Computed values

Li₂MoF₅ (C2/m) by r2SCAN+U => calculated density 3.45 g/cc, decomposition energy ΔE_d (compound minus competing phases) 41 meV atom⁻¹
AcCuSe₂ (P2₁/c) by r²SCAN => calculated density 7.41 g/cc, decomposition energy ΔE_d (compound minus competing phases) 14 meV atom⁻¹, cohesive energy per atom 4.66 eV per atom